Computed values

| compound | symmetry | theory | result |
|---|---|---|---|
| monoclinic YPd8In2 | C2/m | r²SCAN | unit-cell volume (Z = 2) 367.4 Å³; volume per atom 16.70 Å³ |
| tetragonal La3MgO5Cl | P4/nmm | r²SCAN | unit-cell volume 322.8 Å³; number of atoms in the cell 20; volume per atom 16.14 Å³ |
| RbAu3Se2 | P-3m1 | HSE | cell volume (6 atoms) 192.7 Å³ |
| trigonal Sc3As2S | P-3m1 | r2SCAN+D3(BJ) | cell volume (6 atoms) 115.4 Å³ |
| Li2Pb3Cl8 | C2/m | r2SCAN+rVV10 | volume of the unit cell (26 atoms) 722.0 Å³ |
| B20 RhSn | - | HSE03 | volume of the unit cell 135.6 Å³; number of atoms in the cell 8 |
| hexagonal Lu3Rh2In3 | P-62m | r²SCAN | volume of the unit cell (8 atoms) 172.0 Å³ |
| orthorhombic CsBi2ClF6 | Imm2 | r2SCAN+rVV10 | unit cell volume 370.8 Å³; number of formula units Z 2 |